r²SCAN+U gives Li2Al2VO5 [R3m] a density of 3.88 g/cm3 and an E_hull (compound itself excluded from the hull) of 91 meV atom⁻¹.
r²SCAN+rVV10, from the Fermi surface gives La4Sb3S [R-3m] a ⟨ωp⟩ of 2.57 eV.
DD-RSH-CAM gives O-site S in Rh2O3(II)-type gallium(III) oxide (8d site (0.15, 0.39, 0.4)) (remark: further charges may be stable) a (+4/+2) transition level above the valence band of 2.52 eV, a (+4/+2) transition level below the conduction band of 2.92 eV, a (+2/0) transition level above the valence band of 2.69 eV and a (+2/0) transition level below the conduction band of 2.75 eV.
r²SCAN+rVV10 with HSE06 band edges predicts that a body-centered tetragonal indium(101) contact to tetragonal tin(IV) fluoride (001) (remark: this method failed a lab check: a barrier's change between two metals on one substrate) has an electron Schottky barrier of 0.04 eV and a hole Schottky barrier of 5.50 eV.
r²SCAN predicts that BaGaAsO [P63mc] (T = 300 K) has a frequency at which the normalised accumulated lattice thermal conductivity for 100 nm crystallites reaches 50% of 75 cm-1 and a frequency at which the normalised accumulated lattice thermal conductivity for 100 nm crystallites reaches 90% of 142 cm-1.
HSE predicts that TlPbDyCl6 [P-31c] (remark: 4f levels left out) has a computed minimum vertical gap between the valence and conduction bands of 4.99 eV.
GGA-PBEsol predicts that Na2AgF3 [Immm] (remark: without LO-TO splitting) has a highest Γ-point phonon frequency of 285 cm-1.
LDA (VWN) predicts that TiNbNi2Zn2 [P-3m1] has a DOS near EF (about ±0.2 eV) of 0.478 states/eV per atom.